Q: What does r2SCAN give for NbPdAuZn (P4mm)?
A: The unscreened plasma energy of free electrons is 5.71 eV, the least unscreened plasma energy over polarisations is 4.27 eV, the lowest plasmon is 11.82 eV, the plasmonic quality −ε1/ε2 at 633 nm is 0.57, the sunlight absorbed by an opaque piece is 34 % and the daylight through a 10 nm film is 30 %.

Task: estimate the r2SCAN result for Fe<sub>3</sub>Si (P6<sub>3</sub>/mmc).
Answer: unscreened plasma energy of free electrons 4.76 eV, least unscreened plasma energy over polarisations 4.14 eV, lowest plasmon 19.73 eV, sunlight absorbed by an opaque piece 40 %, daylight through a 10 nm film 19 % and width of hyperbolic range 0.00 eV

Q: What does r2SCAN give for AuSb (P6<sub>3</sub>/mmc)?
A: The unscreened plasma energy of free electrons is 7.99 eV, the least unscreened plasma energy over polarisations is 7.77 eV, the lowest plasmon is 12.50 eV, the plasmonic quality −ε1/ε2 at 633 nm is 0.72, the sunlight absorbed by an opaque piece is 25 % and the daylight through a 10 nm film is 25 %.

Task: estimate the r2SCAN result for NbW3Mo8 (Cmmm).
Answer: unscreened plasma energy of free electrons 7.50 eV, least unscreened plasma energy over polarisations 7.27 eV, lowest plasmon 10.98 eV, plasmonic quality −ε1/ε2 at 633 nm 0.01, sunlight absorbed by an opaque piece 35 % and daylight through a 10 nm film 15 %

Q: What does r2SCAN give for Fe3Pt4Ag (P4/mmm)?
A: The unscreened plasma energy of free electrons is 6.44 eV, the least unscreened plasma energy over polarisations is 5.14 eV, the lowest plasmon is 22.95 eV, the plasmonic quality −ε1/ε2 at 633 nm is 0.05, the sunlight absorbed by an opaque piece is 35 % and the daylight through a 10 nm film is 17 %.

Task: estimate the r2SCAN result for LaY<sub>3</sub>B<sub>24</sub> (P4/mmm).
Answer: unscreened plasma energy of free electrons 5.58 eV, least unscreened plasma energy over polarisations 5.22 eV, lowest plasmon 1.88 eV, width of clear window above plasmon 0.21 eV, sunlight absorbed by an opaque piece 43 % and daylight through a 10 nm film 78 %

Task: estimate the r2SCAN result for LaAg<sub>8</sub>Sn<sub>3</sub> (P3m1).
Answer: unscreened plasma energy of free electrons 3.49 eV, least unscreened plasma energy over polarisations 3.19 eV, lowest plasmon 9.96 eV, plasmonic quality −ε1/ε2 at 633 nm 0.82, sunlight absorbed by an opaque piece 29 % and daylight through a 10 nm film 21 %

Q: What does r2SCAN give for Y2IrPd (P4/mmm)?
A: The unscreened plasma energy of free electrons is 5.46 eV, the least unscreened plasma energy over polarisations is 4.90 eV, the lowest plasmon is 10.96 eV, the plasmonic quality −ε1/ε2 at 633 nm is 0.59, the sunlight absorbed by an opaque piece is 40 % and the daylight through a 10 nm film is 45 %.